trigonal TaRe3Be8 (P3m1)
functional: r2SCAN meta-GGA
minimum Be–Be interatomic distance: 2.16 Å
shortest Re–Be distance: 2.54 Å
shortest Ta–Be distance: 2.59 Å